{"formula": "In4As3Sb", "sg": "P3m1", "xc": "PBEsol", "volume of the conventional unit cell [Å³]": 238.5, "number of formula units Z": 1}
{"formula": "AgCuF4", "sg": "P-1", "xc": "r²SCAN+U", "volume of the conventional unit cell (6 atoms) [Å³]": 79.14}